First-principles data

1. ScHf3Ta2 (P-62m): DFT (PBEsol) (remark: without LO-TO splitting) top optical phonon 201 cm-1
2. ZrTiV2N4 (Pmmm): DFT (PBEsol) (remark: without LO-TO splitting) top optical phonon 647 cm-1
3. Al5P2As2Sb (R3m): PET-OMAD-S (machine-learned potential) (remark: without LO-TO splitting) top optical phonon 423 cm-1
4. BaBi2O4 (C2/m), biaxial ε∥ = -1.2%, (100) plane: r2SCAN+D3(BJ) (remark: without LO-TO splitting) top optical phonon 661 cm-1
5. MgZn4S5 (I-4): DFT-LDA (remark: without LO-TO splitting) top optical phonon 376 cm-1
6. SrHfSiO5 (C2/c): r2SCAN meta-GGA (remark: without LO-TO splitting) top optical phonon 965 cm-1
7. CsPd2H (Fd-3m): optB88-vdW (remark: without LO-TO splitting) top optical phonon 1055 cm-1
8. wurtzite aluminum phosphide, under 1.5 GPa pressure: DFT (PBEsol) (remark: without LO-TO splitting) top optical phonon 443 cm-1